Formula & Symmetry & Method & Result \\
\hline
YNiZn$_{4}$ & Cmmm & DFT-r2SCAN & cell volume (Z = 2) 190.0 Å³; volume per atom 15.83 Å³ \\
Zn$_{4}$SiGe$_{3}$O$_{12}$ & Cm & PET-OMAD-S (machine-learned potential) & cell volume 525.2 Å³; number of formula units Z 2 \\
HgZn$_{5}$Se$_{6}$ & Pm & DFT (LDA) & cell volume 279.8 Å³; number of atoms in the cell 12 \\
W$_{7}$Ge & I4/mmm & DFT-r2SCAN & cell volume 251.8 Å³; number of atoms in the cell 16 \\